GaCoGeO5 (#9) was studied in r2SCAN+U, where its volume of the conventional unit cell (Z = 4) equals 291.5 Å³.

TlLi2AsSe2S2 (#42) was studied in AM05, where its volume of the conventional unit cell equals 755.6 Å³ and its number of formula units Z equals 4.

ZrRhGa intermetallic (#187) was studied in OFR2, where its volume of the conventional unit cell (3 atoms) equals 49.64 Å³ and its volume per atom equals 16.55 Å³.

Within PBEsol+D3(BJ), Ba2Au3Pb (Pmm2) is found to have a volume of the conventional unit cell of 160.1 Å³ and a number of formula units Z of 1.

Within GGA-PBEsol, Hg6CdZnS4Te2Se2 (#8) is found to have a volume of the conventional unit cell (32 atoms) of 882.3 Å³ and a volume per atom of 27.57 Å³.

Within PET-OMAD-S (machine-learned potential), Pt3Cu intermetallic (#187) is found to have a volume of the conventional unit cell of 57.07 Å³, a number of formula units Z of 1 and a volume per atom of 14.27 Å³.

Within MACE-MPA-0 (machine-learned potential), SrCaY4O8 (F-43m) is found to have a volume of the conventional unit cell of 935.6 Å³ and a number of formula units Z of 4.

Within r2SCAN+U, Zn2FeScO5 (P63mc) is found to have a volume of the conventional unit cell of 208.1 Å³ and a number of formula units Z of 2.

phenacite-type Ge3N4 was studied in revPBE, where its volume of the conventional unit cell equals 180.9 Å³ and its number of atoms in the cell equals 14.

Sc2KAsS2 (#164) was studied in r2SCAN+rVV10, where its volume of the conventional unit cell (12 atoms) equals 263.5 Å³.

Within GGA-PBEsol, LuCuSn (P63mc) is found to have a volume of the conventional unit cell of 119.0 Å³ and a number of atoms in the cell of 6.

Within SevenNet-0 (machine-learned potential), Sr5CaCd4 intermetallic (#123) is found to have a volume of the conventional unit cell of 368.8 Å³, a number of formula units Z of 1 and a volume per atom of 36.88 Å³.

rubidium chromium tin oxide (RbCrSnO4) (#6) was studied in r2SCAN+U, where its volume of the conventional unit cell (7 atoms) equals 109.3 Å³.

Within r²SCAN, InAl3N4 (Amm2) is found to have a volume of the conventional unit cell of 186.0 Å³ and a number of atoms in the cell of 16.

vanadium molybdenum nitride (VMoN2) (#187) was studied in GGA-PBEsol, where its volume of the conventional unit cell equals 36.30 Å³ and its number of atoms in the cell equals 4.

Within r²SCAN, calcium scandium aluminum antimonide (Ca3ScAlSb4) (#161) is found to have a volume of the conventional unit cell (hexagonal axes, 216 atoms) of 6335 Å³.

MgLi2SiTe4 (I-42m) was studied in PET-MAD-S 1.6 (machine-learned potential), where its volume of the conventional unit cell equals 483.0 Å³, its number of formula units Z equals 2 and its volume per atom equals 30.19 Å³.

Within r²SCAN, PClF2 (#11) is found to have a volume of the conventional unit cell of 176.0 Å³ and a number of atoms in the cell of 8.

Within r²SCAN, cesium lithium yttrium oxide (Cs3Li2Y5O10) (#160) is found to have a volume of the conventional unit cell (hexagonal axes, 60 atoms) of 985.2 Å³.

Within MS0, IrSb2 (Fm-3m) is found to have a volume of the conventional unit cell of 262.9 Å³ and a number of atoms in the cell of 12.

Within PET-OMat-S+D3(BJ) (machine-learned potential), Zn6Te5S (#8) is found to have a volume of the conventional unit cell (Z = 2) of 623.3 Å³.

HfTiMoNi intermetallic (#216) was studied in r²SCAN, where its volume of the conventional unit cell equals 250.3 Å³ and its number of atoms in the cell equals 16.

hafnium zirconium nitride (Hf4ZrN5) (#71) was studied in PET-MAD-S 1.6 (machine-learned potential), where its volume of the conventional unit cell equals 234.7 Å³ and its number of formula units Z equals 2.

Mg2Pt2ZnIn (P-4m2) was studied in HSE, where its volume of the conventional unit cell equals 120.1 Å³ and its number of atoms in the cell equals 6.

Within rVV10, C10H6As4Se4 (#69) is found to have a volume of the conventional unit cell of 1639 Å³ and a number of formula units Z of 4.

Sc5Ga2Sb (Cmcm) was studied in r2SCAN+rVV10, where its volume of the conventional unit cell (Z = 4) equals 685.4 Å³.

Within GGA-PBEsol, Al2In2BAs3P2 (#8) is found to have a volume of the conventional unit cell of 429.6 Å³ and a number of formula units Z of 2.

lithium silver manganese fluoride (Li3AgMn2F12) (#147) was studied in PBE+U, where its volume of the conventional unit cell (Z = 1) equals 217.3 Å³.

sodium gold selenide (NaAuSe) (#129) was studied in PET-MAD-S 1.6+D3(BJ) (machine-learned potential), where its volume of the conventional unit cell (Z = 2) equals 137.7 Å³.

GaSb (I-4m2) was studied in GGA-PBE, where its volume of the conventional unit cell (4 atoms) equals 120.1 Å³.

tantalum tin lead selenide (Ta3Sn2PbSe6) (#189) was studied in r2SCAN+SOC, where its volume of the conventional unit cell equals 288.9 Å³ and its number of atoms in the cell equals 12.

BaCu2Te2 (Pnma) was studied in GGA-PBEsol, where its volume of the conventional unit cell (20 atoms) equals 492.6 Å³.